{"formula": "Mg₄Sc₅Ni", "sg": "#123", "xc": "r2SCAN meta-GGA", "electronic DOS in a window of about ±0.2 eV centered on the Fermi energy [states/eV per atom]": 0.842}
{"formula": "Na₈CeSi₆O₁₈", "sg": "#166", "xc": "r2SCAN meta-GGA", "remark": "has imaginary modes", "maximum imaginary frequency in the phonon spectrum (given as negative) [cm⁻¹]": -117, "upper limit of the phonon spectrum [cm⁻¹]": 1182, "highest long-wavelength LO phonon frequency ωLO [cm⁻¹]": 1182}
{"formula": "amorphous HfO2", "case": "interstitial Ru, mean over sites", "xc": "HSE06 hybrid DFT", "remark": "this method missed its lab check; a learned potential made the glass", "vertical defect level above Ev, charge state +1 to 0 [eV]": 4.82, "vertical transition level (+1 → 0), depth below the conduction band minimum [eV]": 0.81, "vertical defect level above Ev, charge state 0 to +1 [eV]": 2.31, "vertical transition level (0 → +1), depth below the conduction band minimum [eV]": 3.30}
{"formula": "MgAsS₃", "sg": "#12", "case": "absolute temperature 300 K", "xc": "r²SCAN+rVV10", "median group velocity of heat-carrying phonons along the direction of highest thermal conductivity [km/s]": 2.6, "median lifetime of heat-carrying phonons along the direction of highest thermal conductivity [ps]": 16}
{"formula": "Ho₃CuSnS₇", "sg": "#173", "xc": "r2SCAN meta-GGA", "stiffness coefficient c11 [GPa]": 118, "stiffness coefficient c12 [GPa]": 43.5, "stiffness coefficient c13 [GPa]": 49.1, "stiffness coefficient c33 [GPa]": 85.2, "stiffness coefficient c44 [GPa]": 31.6}
{"formula": "1T-SnSe2", "sg": "P-3m1", "case": "Br on Se's site", "xc": "r²SCAN+rVV10 with HSE06 band edges", "remark": "further charges may be stable", "(0/+1) donor level above the valence band [eV]": 1.28, "(0/+1) donor level below the conduction band [eV]": 0.02}
{"formula": "SrRuIrAs2", "sg": "I-4m2", "xc": "r2SCAN meta-GGA", "avg. Bader vol. (Sr) [Å3]": 19.2, "avg. Bader vol. (Ru) [Å3]": 18.0, "avg. Bader vol. (Ir) [Å3]": 21.1, "avg. Bader vol. (As) [Å3]": 21.3}
{"formula": "FeRhPt", "sg": "#63", "xc": "r2SCAN meta-GGA", "m(Fe) [μ_B]": 3.41, "m(Rh) [μ_B]": 0.71, "m(Pt) [μ_B]": 0.28}
{"formula": "SrInAlTe₄", "sg": "#125", "case": "hole carriers", "xc": "r²SCAN + SOC", "remark": "The undoped crystal's own electrons and holes change the coefficient by 10 μV/K or more up to 10¹⁸ per cm³ at 900 K, and the second set's often at heavier doping and lower temperature too. Those values hang on the gap, and on giving electrons and holes the same relaxation time. r2SCAN usually makes a gap too narrow. HSE06 gives these bands a gap of 1.27 eV", "Seebeck coefficient S at T = 600 K and doping concentration 1e+18 cm⁻³ [μV K⁻¹]": 652, "Seebeck coefficient S at T = 600 K and doping concentration 1e+19 cm⁻³ [μV K⁻¹]": 454, "Seebeck coefficient S at T = 600 K and doping concentration 1e+20 cm⁻³ [μV K⁻¹]": 260, "Seebeck coefficient S at T = 600 K and doping concentration 1e+21 cm⁻³ [μV K⁻¹]": 85}
{"formula": "monoclinic XeF₄ (100)/hexagonal Si₃N₄ (112̄0) interface", "xc": "r²SCAN+rVV10 with HSE06 band edges", "valence band lineup (XeF₄ measured from Si₃N₄) [eV]": -1.36, "conduction band lineup (XeF₄ measured from Si₃N₄) [eV]": -2.51}
{"formula": "BaBiBr", "sg": "P21/m", "xc": "r²SCAN+rVV10", "cell volume per atom [Å³/atom]": 35}
{"formula": "TaV₃Si₂C₂", "sg": "#156", "case": "cell parameters taken from TaV₃Ga₂C₂", "xc": "HSE06 hybrid DFT", "electronic DOS in a window of about ±0.2 eV centered on the Fermi energy [states/eV per atom]": 0.488}
{"formula": "Sc₂Se", "sg": "#194", "case": "Ta dopant on a Sc site (Ta_Sc), substituted fraction x = 1/16", "xc": "HSE06 hybrid DFT", "remark": "doubtful: the cells may differ in a second way, such as a distortion that only some of them made, so their differences needn't come from the stated change", "substitution energy [eV]": 1.1}
{"formula": "triclinic perovskite BiNiO₃(1̄12) surface", "case": "outermost layer a half-occupied layer of O, subsurface a half-occupied layer of O, 2 O and O, from the bulk band edges", "xc": "r²SCAN+U", "surface electron affinity [eV]": 5.0}
{"formula": "Hf₂ZrS₆", "sg": "#8", "xc": "r²SCAN0", "calculated lowest direct band-gap energy E_dir [eV]": 2.876}
{"formula": "TiNb3S6", "sg": "P6322", "case": "(10-10) surface, ending in half a plane of Nb2S4 over TiNb2S4", "xc": "r2SCAN meta-GGA", "Ti magnetic moment (topmost sites, within atomic spheres) [μ_B]": 0.26}
{"formula": "cubic SrO (100) on a rhombohedral LiCoO₂ (0001) substrate, fit 2", "xc": "r²SCAN+rVV10", "work of separation W_sep [J m⁻²]": 1.54, "d_min (film–substrate) [Å]": 1.77, "interface dipole barrier [eV]": 0.899}
{"formula": "Sr3Co2CmO8", "sg": "Cm", "xc": "r²SCAN+U", "DOS(EF) [per eV per atom]": 0.056}
{"formula": "LuNb₆Cl₁₈(101̄4) surface", "sg": "#148", "case": "outermost layer Cl, subsurface Cl, Cl, Cl, Nb and Cl", "xc": "r²SCAN+rVV10", "tensile surface stress τ averaged over in-plane directions [N/m]": 0.1}
{"formula": "CaPd₂O₅", "sg": "#2", "case": "He at an interstitial site (Heᵢ)", "xc": "r2SCAN meta-GGA", "remark": "in a cell of 16 atoms", "interstitial helium binding energy [eV]": -0.43, "change in cell volume induced by one extra helium atom [Å3]": 3.4}
{"formula": "KScSe₂", "sg": "#127", "xc": "r2SCAN meta-GGA", "cell volume per atom [Å³/atom]": 29}
{"formula": "Li₂O(001) surface", "sg": "#136", "case": "d_slab = 10.7 Å", "xc": "sX-LDA", "surface electron affinity [eV]": 1.8}
{"formula": "BaAl₃", "sg": "#51", "xc": "r2SCAN meta-GGA", "interband imaginary permittivity ε″ at 0.5 eV": 55, "interband imaginary permittivity ε″ at 0.75 eV": 36, "interband imaginary permittivity ε″ at 1 eV": 32, "interband imaginary permittivity ε″ at 1.25 eV": 30, "interband imaginary permittivity ε″ at 1.5 eV": 28, "interband imaginary permittivity ε″ at 2 eV": 25}
{"formula": "zinc blende GaP", "xc": "PBEsol, with HSE06's band energies", "τm (holes) [fs]": 78, "mobility of holes along the most favourable axis, computed using full matrix elements [cm²/Vs]": 290, "p-type Seebeck coefficient magnitude predicted by that model for 10¹⁸ carriers/cm³ [μV K⁻¹]": 430, "valence-band DOS mass m*_DOS based on HSE06 band energies [m₀]": 0.86, "weighted electron mobility μ(m*_DOS/me)^(3/2) [cm²/Vs]": 510, "hole mobility weighted by the density-of-states effective mass to the power 3/2 [cm²/Vs]": 230}